Simulation summary

Q: What does r2SCAN give for FeMoNi<sub>6</sub> [P4/mmm, #123]?
A: The N(E<sub>F</sub>) is 0.73 per eV per atom.